{"compound": "α-Ge", "method": "DFT (r2SCAN)", "unit cell volume [Å³]": 182.6, "number of atoms in the cell": 8}
{"compound": "Y3BiTe6", "space_group": "No. 6", "method": "DFT (PBE)", "unit cell volume [Å³]": 366.5, "number of formula units Z": 1}